First-principles data

## TaNbMo [#156]
r2SCAN+rVV10 results
cell volume: 51.22 Å³
number of atoms in the cell: 3

## K2PdO2 [Immm]
PET-OMat-S (machine-learned potential) results
conventional cell volume (10 atoms): 168.9 Å³